DFT results

[r2SCAN] YBiO2S (P3m1): mean electron effective mass = 0.64 m_e
[r²SCAN+rVV10] monoclinic Ba2Se8Ti3 (C2/m, monoclinic): mean electron effective mass = 1.40 m_e
[r²SCAN+U] monoclinic Mn2Nb3O12V (Pc, monoclinic): mean electron effective mass = 18.00 m_e
[r2SCAN] sulvanite-type copper niobium selenide: mean electron effective mass = 1.10 m_e